First-principles data

At the DFT-r2SCAN level, Eu4Re6O19 in I23 shows a volume of the unit cell of 742.4 Å³ and a number of atoms in the cell of 58.
At the DFT-r2SCAN level, tetragonal BaMnSbSe4 in P4/nbm, no. 125 shows a volume of the unit cell of 439.9 Å³ and a number of atoms in the cell of 14.
According to RPBE, rhombohedral CdCl2 (cadmium(II) chloride) in R-3m, no. 166 (remark: it relaxed far from the starting structure) has a volume of the unit cell (hexagonal axes, Z = 3) of 298.1 Å³ and a volume per atom of 33.12 Å³.
At the r²SCAN+rVV10 level, orthorhombic V2O5 (vanadium(V) oxide) in Pnma, no. 62 shows a volume of the unit cell of 346.6 Å³, a number of atoms in the cell of 28 and a volume per atom of 12.38 Å³.
According to SevenNet-0 (machine-learned potential), rhombohedral Ca2LiO2Br in R-3m, no. 166 has a volume of the unit cell (hexagonal axes) of 350.2 Å³ and a number of atoms in the cell of 18.
At the PBE+D3(BJ) level, cubic Sb (antimony) in Pm-3m, no. 221 shows a volume of the unit cell (1 atom) of 28.58 Å³.
According to DFT-r2SCAN, Ca5Ni2Sb in I4/mcm has a volume of the unit cell of 864.6 Å³, a number of formula units Z of 4 and a volume per atom of 27.02 Å³.
According to DFT-r2SCAN, GdB2C in I41/amd has a volume of the unit cell (16 atoms) of 185.3 Å³ and a volume per atom of 11.58 Å³.